Calculated properties

Formula & Space group & Functional & Intensity reflection coefficient at 450 nm [%] & Intensity reflection coefficient at 550 nm [%] & Intensity reflection coefficient at 633 nm [%] & Intensity reflection coefficient at 650 nm [%] \\
\hline
In₂SbTe & P4/mmm, No. 123 & r2SCAN+rVV10 & 62 & 63 & 57 & 56 \\